Crystal  Symmetry  Theory  Volume [Å³/atom]
PtTl  P6/mmm  DFT-r2SCAN  21.9